3C-SiC, Pt interstitial migration, doubly positive by r2SCAN (remark: this method missed its lab check) → migration barrier (in all three dimensions) 2.33 eV